{"formula": "AlFeGaN₄Sc", "sg": "No. 8", "xc": "r2SCAN", "unit cell volume [Å³]": 1766, "number of atoms in the cell": 160}
{"formula": "HgSe₂Te₂Zn₃", "sg": "No. 156", "xc": "SevenNet-0+D3(BJ) (machine-learned potential)", "unit cell volume (8 atoms) [Å³]": 215.2}
{"formula": "As₂Ga₃InN₂", "sg": "No. 160", "xc": "PBEsol", "unit cell volume (hexagonal axes) [Å³]": 424.9, "number of atoms in the cell": 24, "volume per atom [Å³]": 17.70}
{"formula": "CFO₃RbSr", "sg": "No. 187", "xc": "r2SCAN", "unit cell volume [Å³]": 116.2, "number of atoms in the cell": 7, "volume per atom [Å³]": 16.60}
{"formula": "AlPSe", "sg": "P21/m", "xc": "HSE06+D3", "unit cell volume [Å³]": 152.3, "number of atoms in the cell": 6}
{"formula": "IrPTa", "sg": "No. 62", "xc": "MACE-MPA-0 (machine-learned potential)", "unit cell volume [Å³]": 174.2, "number of atoms in the cell": 12}
{"formula": "CsF₆KSn", "sg": "No. 156", "xc": "SevenNet-l3i5 (machine-learned potential)", "unit cell volume (Z = 1) [Å³]": 178.8}
{"formula": "K₄Po₂Te", "sg": "No. 166", "xc": "r²SCAN+rVV10", "unit cell volume (hexagonal axes, 21 atoms) [Å³]": 938.7, "volume per atom [Å³]": 44.70}
{"formula": "Al₃HfRh₈", "sg": "No. 156", "xc": "MACE-MPA-0 (machine-learned potential)", "unit cell volume (Z = 1) [Å³]": 185.6}
{"formula": "CoCu₄₇Sn₁₆", "sg": "No. 8", "xc": "PBEsol", "unit cell volume [Å³]": 1765, "number of atoms in the cell": 128}
{"formula": "Fe₄Os₃RuSn₄Zr₄", "sg": "No. 215", "xc": "HSE06", "unit cell volume (16 atoms) [Å³]": 253.5}
{"formula": "YAlO3", "sg": "R-3c", "xc": "PBE", "unit cell volume (hexagonal axes) [Å³]": 312.8, "number of formula units Z": 6}
{"formula": "LiCuU2O2Se2", "sg": "P-4m2", "xc": "r2SCAN", "unit cell volume [Å³]": 138.6, "number of formula units Z": 1, "volume per atom [Å³]": 17.32}
{"formula": "GeNiRhSi₃", "sg": "No. 8", "xc": "r2SCAN", "unit cell volume (12 atoms) [Å³]": 173.9, "volume per atom [Å³]": 14.49}
{"formula": "MgO₂Zn", "sg": "No. 160", "xc": "PET-MAD-S 1.6+D3(BJ) (machine-learned potential)", "unit cell volume (hexagonal axes) [Å³]": 280.8, "number of formula units Z": 6}
{"formula": "BaO₆W₂", "sg": "No. 12", "xc": "PET-MAD-S 1.6 (machine-learned potential)", "unit cell volume [Å³]": 272.7, "number of formula units Z": 2, "volume per atom [Å³]": 15.15}
{"formula": "IrTi₇", "sg": "No. 225", "xc": "PBEsol", "unit cell volume [Å³]": 511.2, "number of atoms in the cell": 32, "volume per atom [Å³]": 15.97}
{"formula": "Pd₃Pt", "sg": "No. 65", "xc": "MS0", "unit cell volume [Å³]": 116.3, "number of atoms in the cell": 8}
{"formula": "AsI₂NZn₄", "sg": "No. 82", "xc": "r2SCAN", "unit cell volume (16 atoms) [Å³]": 373.3}
{"formula": "Ba2Al2P2O", "sg": "I4/mmm", "xc": "PBEsol", "unit cell volume (Z = 2) [Å³]": 330.2}
{"formula": "SrLaScO4", "sg": "Aem2", "xc": "PBE", "unit cell volume [Å³]": 420.0, "number of formula units Z": 4}
{"formula": "Ba₅O₁₄V₅", "sg": "No. 164", "xc": "r2SCAN", "unit cell volume [Å³]": 347.4, "number of formula units Z": 1, "volume per atom [Å³]": 14.48}
{"formula": "Na₂O₄SiZn", "sg": "No. 20", "xc": "r2SCAN", "unit cell volume (32 atoms) [Å³]": 403.8}
{"formula": "CuSnTe₃Tl", "sg": "No. 11", "xc": "SOGGA", "unit cell volume (Z = 2) [Å³]": 336.9, "volume per atom [Å³]": 28.07}
{"formula": "As₆BGa₂In₃", "sg": "No. 156", "xc": "SG4", "unit cell volume (12 atoms) [Å³]": 285.4}
{"formula": "Ba4Al5Si3", "sg": "P-6m2", "xc": "r2SCAN", "unit cell volume (12 atoms) [Å³]": 346.1, "volume per atom [Å³]": 28.84}
{"formula": "Hf₂O₆Sn", "sg": "No. 60", "xc": "r2SCAN", "unit cell volume (Z = 4) [Å³]": 437.0, "volume per atom [Å³]": 12.14}
{"formula": "LaSbTe₃", "sg": "No. 11", "xc": "r²SCAN+rVV10", "unit cell volume [Å³]": 652.0, "number of formula units Z": 4}
{"formula": "InMg₂Rh₃", "sg": "No. 164", "xc": "r2SCAN", "unit cell volume (Z = 1) [Å³]": 92.02, "volume per atom [Å³]": 15.34}
{"formula": "Cs2Sr2AsSb", "sg": "P4mm", "xc": "LDA", "unit cell volume (6 atoms) [Å³]": 245.3}
{"formula": "Ba₃BiCl₃Sb₂Sr₃", "sg": "No. 8", "xc": "HSE06", "unit cell volume (Z = 2) [Å³]": 923.0}
{"formula": "N₂O₆SbSr₄Ta", "sg": "No. 38", "xc": "PBEsol", "unit cell volume [Å³]": 409.2, "number of formula units Z": 2}